DFT results

r²SCAN gives KLiCa2(PO4)2 in P-3 a conventional cell volume (14 atoms) of 170.1 Å³.
PET-MAD-S 1.6 (machine-learned potential) gives V8CrMo3 in C2/m a conventional cell volume (24 atoms) of 332.5 Å³.
r2SCAN+rVV10 gives KBiHg2Br8 in P-1 a conventional cell volume (Z = 1) of 406.2 Å³.
r²SCAN gives MgMnP in P4/nmm a conventional cell volume of 87.24 Å³ and a number of atoms in the cell of 6.
TM gives Mg5SSe4 in I4/mmm a conventional cell volume of 391.0 Å³ and a number of formula units Z of 2.
r²SCAN predicts that FeBi2 in I4/mcm has a conventional cell volume of 286.8 Å³ and a number of atoms in the cell of 12.
r²SCAN predicts that Zn3GeTe2F6 in C2 has a conventional cell volume (24 atoms) of 408.2 Å³.
r²SCAN gives PdNiGe2 in Pmc21 a conventional cell volume of 117.7 Å³ and a number of formula units Z of 2.